First-principles data

With r²SCAN+rVV10, we obtain for amorphous Zn0.67Ga0.25In0.08O1.16 (remark: a learned potential made the glass; this method failed its lab check; its conductivities tend to be low) a kAF (T = 300 K) of 0.767 W/mK and a thermal diffusivity (300 K) of 0.289 mm²/s.

Calculations on amorphous Ta0.56Ti0.37Nb0.07O2.315 with r²SCAN+rVV10 (remark: a learned potential made the glass; this method failed its lab check; its conductivities tend to be low) yield a kAF (T = 300 K) of 0.777 W/mK and a thermal diffusivity (300 K) of 0.336 mm²/s.

With r²SCAN+rVV10, we obtain for amorphous Ge32S38Te18Se12 (remark: a learned potential made the glass; this method failed its lab check; its conductivities tend to be low) a kAF (T = 300 K) of 0.150 W/mK and a thermal diffusivity (300 K) of 0.119 mm²/s.

Calculations on amorphous Ta0.5La0.31Hf0.19O2.095 with r²SCAN+rVV10 (remark: a learned potential made the glass; this method failed its lab check; its conductivities tend to be low) yield a kAF (T = 300 K) of 0.687 W/mK and a thermal diffusivity (300 K) of 0.305 mm²/s.

With r²SCAN+rVV10, we obtain for amorphous SiAlOxNy (Si:Al = 55:45, O:N = 62:38) (remark: a learned potential made the glass; this method failed its lab check; its conductivities tend to be low) a kAF (T = 300 K) of 1.26 W/mK and a thermal diffusivity (300 K) of 0.584 mm²/s.

Calculations on amorphous SiCaAlOxNy (Si:Ca:Al = 58:37:5, O:N = 56:44) with r²SCAN+rVV10 (remark: a learned potential made the glass; this method failed its lab check; its conductivities tend to be low) yield a kAF (T = 300 K) of 0.914 W/mK and a thermal diffusivity (300 K) of 0.448 mm²/s.

With r²SCAN+rVV10, we obtain for amorphous Sn0.47Zn0.4In0.13O1.54 (remark: a learned potential made the glass; this method failed its lab check; its conductivities tend to be low) a kAF (T = 300 K) of 0.788 W/mK and a thermal diffusivity (300 K) of 0.310 mm²/s.